Nb7B6C3 in Cmmm, (010) surface by r²SCAN -> adsorption energy of H by r2SCAN -0.28 eV
V2Al(010) surface in No. 69 by r²SCAN -> adsorption energy of H by r2SCAN -1.05 eV, adsorption energy of Cl by r2SCAN -2.37 eV, adsorption energy of H less that of Cl by r2SCAN 1.32 eV
WFe39Co2Si12As4(001) surface in No. 35, slab: large by r²SCAN -> adsorption energy of H by r2SCAN -0.77 eV, adsorption energy of S by r2SCAN -1.30 eV, adsorption energy of H less that of S by r2SCAN 0.53 eV
FeCoP in Pnma, (112) surface, slab: large by r²SCAN -> adsorption energy of H by r2SCAN -0.63 eV, adsorption energy of CH3 by r2SCAN 0.51 eV, adsorption energy of H less that of CH3 by r2SCAN -1.14 eV